Computed values

cubic AlGaLaCa (F-43m, #216) / r2SCAN / unscreened free-electron (Drude) plasma energy: 4.58 eV / lowest plasmon energy ħω_pl: 12.28 eV / solar absorptance of an opaque sample: 39 % / T_vis of a 10 nm film: 14 % / absorptive part ε2 of the interband dielectric function averaged from 800 to 2500 nm: 17